r2SCAN run on Cr2B in Fddd, Cr 2p core level, reference: chromium, in space group 229 finished: core-level binding energy referenced to the Fermi level = 573.90 eV, XPS chemical shift = -0.36 eV, initial-state shift = -0.25 eV, core-level shift due to final-state effects = -0.10 eV
HSE06 run on Nb5Mo in Cmmm, #65, 3d5/2 core orbital of molybdenum finished: core-level binding energy referenced to the Fermi level = 225.87 eV
r2SCAN run on AlB2-type YB2 in P6/mmm, #191, 3d core orbital of yttrium, reference: yttrium, in space group 194 finished: core-level binding energy referenced to the Fermi level = 154.44 eV, XPS chemical shift = -1.36 eV, initial-state shift = -1.86 eV, core-level shift due to final-state effects = 0.49 eV
HSE06 run on BaPtSi in P213, #198, 2p3/2 core orbital of silicon finished: core-level binding energy referenced to the Fermi level = 98.76 eV
r2SCAN run on ordered InSb0.25As0.75 in P-43m, #215, 3d core orbital of indium, reference: indium, in space group 139 finished: core-level binding energy referenced to the Fermi level = 443.92 eV, XPS chemical shift = 0.02 eV, initial-state shift = -0.28 eV, core-level shift due to final-state effects = 0.30 eV
HSE06 run on Y2IrPtSi4 in Amm2, #38, 4f7/2 core orbital of iridium finished: core-level binding energy referenced to the Fermi level = 59.72 eV
HSE06 run on YAu2 in I4/mmm, Y 3d5/2 core level finished: core-level binding energy referenced to the Fermi level = 155.38 eV
r2SCAN run on Hf3Cu4Si2 in P-62m, #189, 2p core orbital of silicon, reference: silicon, in space group 227 finished: core-level binding energy referenced to the Fermi level = 98.42 eV, XPS chemical shift = -0.37 eV, initial-state shift = -0.12 eV, core-level shift due to final-state effects = -0.25 eV
r2SCAN run on ordered TiGe0.5Si0.5 in P21/m, #11, 2p core orbital of titanium, reference: titanium, in space group 194 finished: core-level binding energy referenced to the Fermi level = 454.02 eV, XPS chemical shift = 0.22 eV, initial-state shift = 0.17 eV, core-level shift due to final-state effects = 0.05 eV
r2SCAN run on Ir2P in Fm-3m, Ir 4f core level, reference: iridium, in space group 225 finished: core-level binding energy referenced to the Fermi level = 60.42 eV, XPS chemical shift = -0.38 eV, initial-state shift = -0.79 eV, core-level shift due to final-state effects = 0.41 eV
r2SCAN run on Nb2B3 in Cmcm, #63, 1s core orbital of boron, reference: ZrB2, in space group 191 finished: core-level binding energy referenced to the Fermi level = 188.34 eV, XPS chemical shift = 0.44 eV, initial-state shift = 0.58 eV, core-level shift due to final-state effects = -0.14 eV
r2SCAN run on Zr2Nb2C3 in C2/m, #12, 3d core orbital of niobium, reference: niobium, in space group 229 finished: core-level binding energy referenced to the Fermi level = 203.36 eV, XPS chemical shift = 1.06 eV, initial-state shift = 0.96 eV, core-level shift due to final-state effects = 0.10 eV
r2SCAN run on ZrFeP in Pnma, Fe 2p core level, reference: LaFePO, in space group 129 finished: core-level binding energy referenced to the Fermi level = 707.26 eV, XPS chemical shift = 0.46 eV, initial-state shift = 0.50 eV, core-level shift due to final-state effects = -0.04 eV
r2SCAN run on cubic SrRuO3 in Pm-3m, O 1s core level, reference: IrO2, in space group 136 finished: core-level binding energy referenced to the Fermi level = 529.36 eV, XPS chemical shift = -0.64 eV, initial-state shift = -0.94 eV, core-level shift due to final-state effects = 0.29 eV
r2SCAN run on FeB-type ZrSi, 2p core orbital of silicon, reference: silicon, in space group 227 finished: core-level binding energy referenced to the Fermi level = 98.84 eV, XPS chemical shift = 0.05 eV, initial-state shift = 0.26 eV, core-level shift due to final-state effects = -0.21 eV
r2SCAN run on ε1-Cu3Ge in Pmmn, #59, 2p core orbital of copper, reference: copper, in space group 225 finished: core-level binding energy referenced to the Fermi level = 933.21 eV, XPS chemical shift = 0.51 eV, initial-state shift = 0.40 eV, core-level shift due to final-state effects = 0.10 eV